Calculated properties

crystal  space group  method  constant-volume heat capacity (Cv, 50 K) [J/(mol K)]  constant-volume heat capacity (Cv, 100 K) [J/(mol K)]  constant-volume heat capacity (Cv, 200 K) [J/(mol K)]  constant-volume heat capacity (Cv, 298 K) [J/(mol K)]  constant-volume heat capacity (Cv, 600 K) [J/(mol K)]  constant-volume heat capacity (Cv, 1000 K) [J/(mol K)]
LiTbO2  Pnma  DFT (r2SCAN)  11.6  30.8  62.8  78.8  93.6  97.6
barium silver manganese sulfide BaAg₂MnS₄  I222  DFT (r2SCAN)  81.6  135.2  176.0  188.0  196.8  198.4